Calculations on SnPr3 [Pm-3m, #221] with r²SCAN yield a ⟨V_Bader⟩(Pr) of 27.7 Å3 and a ⟨V_Bader⟩(Sn) of 41.3 Å3.
With r²SCAN, we obtain for AuSi [C2/m, #12] a ⟨V_Bader⟩(Au) of 23.7 Å3 and a ⟨V_Bader⟩(Si) of 14.0 Å3.
With r2SCAN+rVV10, we obtain for InYS2 [R3m, #160] a ⟨V_Bader⟩(Y) of 14.3 Å3, a ⟨V_Bader⟩(In) of 28.2 Å3 and a ⟨V_Bader⟩(S) of 29.7 Å3.
With r2SCAN+rVV10, we obtain for AgMnTe3 [C2/c] a ⟨V_Bader⟩(Ag) of 21.9 Å3, a ⟨V_Bader⟩(Mn) of 12.9 Å3 and a ⟨V_Bader⟩(Te) of 33.5 Å3.
With r²SCAN, we obtain for CaH2P2O7 [C2/c, #15] a ⟨V_Bader⟩(Ca) of 12.2 Å3, a ⟨V_Bader⟩(H) of 1.3 Å3, a ⟨V_Bader⟩(P) of 2.9 Å3 and a ⟨V_Bader⟩(O) of 17.5 Å3.
Calculations on SnAl2Ni8 [C2/m, #12] with r²SCAN yield a ⟨V_Bader⟩(Ni) of 12.8 Å3, a ⟨V_Bader⟩(Al) of 5.4 Å3 and a ⟨V_Bader⟩(Sn) of 14.9 Å3.
Calculations on Sn2VZr8 [Immm, #71] with r²SCAN yield a ⟨V_Bader⟩(Zr) of 20.2 Å3, a ⟨V_Bader⟩(V) of 20.3 Å3 and a ⟨V_Bader⟩(Sn) of 31.0 Å3.
With r²SCAN, we obtain for NaRa4CuO10C2 [I-42m, #121] a ⟨V_Bader⟩(Na) of 7.4 Å3, a ⟨V_Bader⟩(Ra) of 26.9 Å3, a ⟨V_Bader⟩(Cu) of 11.8 Å3, a ⟨V_Bader⟩(C) of 3.0 Å3 and a ⟨V_Bader⟩(O) of 14.6 Å3.